r²SCAN with HSE06 band edges gives TiCr₂ in contact with AlGaN₂(000-1) (remark: this method failed its lab check) an electron barrier of 1.10 eV and a hole barrier of 3.08 eV.

r²SCAN+rVV10 with HSE06 band edges gives the fcc Cu(111)/GaSe(0001) (P6₃/mmc) interface (remark: this method failed a lab check: a barrier's change between two metals on one substrate) an electron barrier of 0.438 eV and a hole barrier of 1.36 eV. Experiment gives Cu on GaSe a Schottky barrier for holes of 0.68 eV (single crystal, internal photoemission).

r²SCAN+rVV10 with HSE06 band edges gives Al(111) in contact with CaF₂(110) (fluorite type) an electron barrier of 2.79 eV.

r²SCAN+rVV10 with HSE06 band edges gives Fddd TiSi2(111) on Cmc21 BaZnF4(110) (remark: this method failed a lab check: a barrier's change between two metals on one substrate) an electron barrier of 3.05 eV and a hole barrier of 4.12 eV.

r²SCAN+rVV10 with HSE06 band edges gives the tetragonal Ti₅Si₄(001)/tetragonal ZnSiAs₂(110) interface (remark: this method failed a lab check: a barrier's change between two metals on one substrate) an electron barrier of 1.00 eV and a hole barrier of 0.69 eV.

r²SCAN+rVV10 with HSE06 band edges predicts that the orthorhombic TiGe₂(010)/hexagonal SrCuAs(0001) interface (remark: this method failed a lab check: a barrier's change between two metals on one substrate) has an electron barrier of 0.80 eV and a hole barrier of -0.27 eV.

r²SCAN+rVV10 with HSE06 band edges predicts that Cu(001) in contact with TiO₂(001) (brookite structure) has an electron barrier of 0.52 eV.

r²SCAN with HSE06 band edges predicts that LaOs2 on c-BN(110) (remark: this method failed its lab check) has an electron barrier of 2.08 eV and a hole barrier of 3.70 eV.